DFT results

## Ca5Te4S (Immm)
r2SCAN with spin–orbit coupling results
undoped conductivity σ divided by scattering time τ at 900 K: 0.00024 ×10¹⁸ per Ω m s

## Sn2Sb2Te5 (P-3m1)
r2SCAN with spin–orbit coupling results
remark: The undoped crystal's own electrons and holes change the coefficient by 10 μV/K or more up to 10¹⁹ per cm³ at 300 K, up to 10²⁰ at 600 K and up to 10²⁰ at 900 K, and the second set's often at heavier doping and lower temperature too. Those values hang on the overlap, and on giving electrons and holes the same relaxation time. r2SCAN can close a real gap
undoped conductivity σ divided by scattering time τ at room temperature: 7.2 ×10¹⁸ per Ω m s
undoped conductivity σ divided by scattering time τ at 600 K: 14 ×10¹⁸ per Ω m s
undoped conductivity σ divided by scattering time τ at 900 K: 22 ×10¹⁸ per Ω m s

## BaAg2ZrS4 (I222)
HSE06 with spin–orbit coupling results
undoped conductivity σ divided by scattering time τ at 900 K: 0.00028 ×10¹⁸ per Ω m s

## TmH3 (P-3c1)
HSE06 results
undoped conductivity σ divided by scattering time τ at room temperature: 0.089 ×10¹⁸ per Ω m s
undoped conductivity σ divided by scattering time τ at 600 K: 0.71 ×10¹⁸ per Ω m s
undoped conductivity σ divided by scattering time τ at 900 K: 1.8 ×10¹⁸ per Ω m s

## MgBe2As2 (P-3m1)
HSE06 with spin–orbit coupling results
a-axis electrical conductivity per relaxation time σ/τ of the undoped material at 600 K: 0.0011 ×10¹⁸ per Ω m s
a-axis electrical conductivity per relaxation time σ/τ of the undoped material at 900 K: 0.031 ×10¹⁸ per Ω m s
σ_cc/τ at zero doping and T = 600 K: 0.0011 ×10¹⁸ per Ω m s
σ_cc/τ at zero doping and T = 900 K: 0.032 ×10¹⁸ per Ω m s

## Cu4CdZnSn2S8 (P-42m)
HSE06 with spin–orbit coupling results
undoped conductivity σ divided by scattering time τ at 600 K: 9.5e-05 ×10¹⁸ per Ω m s
undoped conductivity σ divided by scattering time τ at 900 K: 0.0068 ×10¹⁸ per Ω m s

## La2PtO4 (Cmce)
r2SCAN with spin–orbit coupling results
remark: The undoped crystal's own electrons and holes change the coefficient by 10 μV/K or more up to 10¹⁸ per cm³ at 600 K and up to 10²⁰ at 900 K, and the second set's often at heavier doping and lower temperature too. Those values, of which some even have their sign reversed, hang on the gap, and on giving electrons and holes the same relaxation time. r2SCAN usually makes a gap too narrow. HSE06 gives these bands a gap of 1.76 eV
a-axis electrical conductivity per relaxation time σ/τ of the undoped material at 600 K: 0.00020 ×10¹⁸ per Ω m s
a-axis electrical conductivity per relaxation time σ/τ of the undoped material at 900 K: 0.0024 ×10¹⁸ per Ω m s
intrinsic b-axis conductivity normalised by the relaxation time τ at 600 K: 0.021 ×10¹⁸ per Ω m s
intrinsic b-axis conductivity normalised by the relaxation time τ at 900 K: 0.39 ×10¹⁸ per Ω m s
σ_cc/τ at zero doping and T = 600 K: 0.021 ×10¹⁸ per Ω m s
σ_cc/τ at zero doping and T = 900 K: 0.39 ×10¹⁸ per Ω m s

## LaBiOSe2 (P4/nmm)
HSE06 with spin–orbit coupling results
undoped conductivity σ divided by scattering time τ at room temperature: 0.0021 ×10¹⁸ per Ω m s
undoped conductivity σ divided by scattering time τ at 600 K: 0.28 ×10¹⁸ per Ω m s
undoped conductivity σ divided by scattering time τ at 900 K: 1.6 ×10¹⁸ per Ω m s

## Ba4Bi2O (P2_1/m)
HSE06 with spin–orbit coupling results
undoped conductivity σ divided by scattering time τ at room temperature: 6.3e-06 ×10¹⁸ per Ω m s
undoped conductivity σ divided by scattering time τ at 600 K: 0.0068 ×10¹⁸ per Ω m s
undoped conductivity σ divided by scattering time τ at 900 K: 0.087 ×10¹⁸ per Ω m s

## HfZrS6 (Pm)
r2SCAN with spin–orbit coupling results
undoped conductivity σ divided by scattering time τ at 900 K: 0.0020 ×10¹⁸ per Ω m s

## zircon-type CeSiO4
r2SCAN with spin–orbit coupling results
a-axis electrical conductivity per relaxation time σ/τ of the undoped material at 900 K: 0.0013 ×10¹⁸ per Ω m s
σ_cc/τ at zero doping and T = 900 K: 0.00059 ×10¹⁸ per Ω m s

## InAsSe3 (C2/m)
HSE06 with spin–orbit coupling results
σ/τ (undoped, best-conducting axis, 600 K): 0.0076 ×10¹⁸ per Ω m s
σ/τ (undoped, best-conducting axis, 900 K): 0.20 ×10¹⁸ per Ω m s
σ/τ (no doping, second principal direction, T = 600 K): 0.0016 ×10¹⁸ per Ω m s
σ/τ (no doping, second principal direction, T = 900 K): 0.038 ×10¹⁸ per Ω m s